rVV10 gives LaCoAuGa2 (space group P4/nmm) an energy of formation of -0.49 eV per atom.
RPA@r2SCAN gives PdLi<sub>4</sub> (space group Immm) an energy of formation of -0.19 eV per atom.
DFT (LDA) gives chalcopyrite CuGaS<sub>2</sub> an energy of formation of -0.64 eV per atom.
r2SCAN+rVV10 predicts that Cs<sub>2</sub>Pu<sub>2</sub>ZrS<sub>6</sub> (space group C2/m) has an energy of formation of -1.93 eV per atom.
DFT (r2SCAN) predicts that Gd<sub>3</sub>PtP<sub>3</sub> (space group P6<sub>3</sub>/mmc) has an energy of formation of -1.65 eV per atom.
DFT (LDA) predicts that MgRuAs (space group P4/nmm) has an energy of formation of -0.43 eV per atom.
DFT (r2SCAN) gives MgInSn6 (space group P4/mmm) an energy of formation of 0.14 eV per atom.
rVV10 predicts that CTe2 (space group P42/mnm) has an energy of formation of 1.10 eV per atom.
r2SCAN+rVV10 predicts that KLa<sub>2</sub>CuS<sub>4</sub> (space group Cmcm) has an energy of formation of -1.95 eV per atom.
DFT (r2SCAN) gives Be<sub>3</sub>WN<sub>4</sub> (space group P6<sub>3</sub>mc) an energy of formation of -0.98 eV per atom.
DFT (r2SCAN) predicts that Ni<sub>3</sub>TiTe<sub>4</sub> (space group P-43m) has an energy of formation of -0.34 eV per atom.
r2SCAN+SOC predicts that CaLaIrIn (space group Amm2) has an energy of formation of -0.58 eV per atom.